Simulation summary

With r²SCAN+rVV10, we obtain for triclinic Rb$_{2}$BiAuCl$_{6}$ in P1, no. 1 an E_above_hull of 74 meV atom⁻¹, a cohesive energy of 3.06 eV atom⁻¹, a D$_{calc}$ of 4.22 g/cm³ and an E$_{form}$ (SOC) of -1.426 eV atom⁻¹. With DFT (r2SCAN), we obtain for orthorhombic RbAsH$_{2}$ in Pmmn, no. 59 an E_above_hull of 0.0 meV atom⁻¹, a cohesive energy of 2.37 eV atom⁻¹ and a D$_{calc}$ of 2.75 g/cm³. Calculations on tetragonal NaAcF$_{4}$ in P4/mmm, no. 123 with DFT (r2SCAN) yield an E_above_hull of 65 meV atom⁻¹, a cohesive energy of 5.32 eV atom⁻¹, a D$_{calc}$ of 5.57 g/cm³ and an E$_{form}$ (SOC) of -3.968 eV atom⁻¹. With DFT (r2SCAN), we obtain for triclinic Ca$_{2}$MgAl$_{2}$Si$_{3}$O$_{12}$ in P$\bar{1}$, no. 2 an E_above_hull of 6 meV atom⁻¹, a cohesive energy of 6.30 eV atom⁻¹ and a D$_{calc}$ of 3.36 g/cm³.